DFT results

1. Gd2 Ni2 O5 [P4/mmm, no. 123]: r²SCAN cell volume V (9 atoms) 101.2 Å³
2. SrZnBr4 [I41/amd]: r2SCAN+rVV10 unit cell volume 801.8 Å³, number of formula units Z 4
3. Ir2 Mg1 Sn2 [Pmmn, no. 59]: r2SCAN+rVV10+SOC volume of the unit cell 185.9 Å³, number of atoms in the cell 10
4. CeCoP [I41md]: r²SCAN unit-cell volume (Z = 4) 209.4 Å³, volume per atom 17.45 Å³
5. Bi1 Cu1 Sr1 [Cmcm, no. 63]: HSE06 unit-cell volume 335.4 Å³, number of formula units Z 4
6. ThB6 [Pm-3m]: r²SCAN unit cell volume (7 atoms) 69.34 Å³, volume per atom 9.906 Å³
7. Ga3 La1 Rh1 [I4mm, no. 107]: r²SCAN conventional cell volume (Z = 2) 197.6 Å³
8. Cd4 Co1 [I4/m, no. 87]: BEEF-vdW volume of the unit cell (10 atoms) 203.4 Å³, volume per atom 20.34 Å³
9. AuNiPdSn [P3m1]: PBEsol volume of the unit cell (4 atoms) 71.06 Å³, volume per atom 17.77 Å³
10. vacancy-ordered double perovskite Cs<sub>2</sub>PbCl<sub>6</sub>: LAK unit-cell volume 1141 Å³, number of formula units Z 4, volume per atom 31.70 Å³
11. Al3 B2 Fe5 [P4/mbm, no. 127]: r²SCAN volume of the conventional unit cell 214.8 Å³, number of atoms in the cell 20, volume per atom 10.74 Å³
12. Ag1 In1 S1 Te1 [I2<sub>1</sub>2<sub>1</sub>2<sub>1</sub>, no. 24]: r²SCAN conventional cell volume (16 atoms) 462.8 Å³, volume per atom 28.92 Å³
13. InGa3Al2P6 [P1]: PBE volume of the unit cell 260.6 Å³, number of formula units Z 1, volume per atom 21.71 Å³
14. Cs2 O5 S1 Se1 [P1, no. 1]: TM conventional cell volume 208.4 Å³, number of formula units Z 1
15. Ag1 Ga1 Se2 [R-3m, no. 166]: PBEsol volume of the conventional unit cell (hexagonal axes, Z = 3) 281.2 Å³
16. Ag3 In14 Rh13 [P-3m1, no. 164]: r²SCAN cell volume V (Z = 1) 502.5 Å³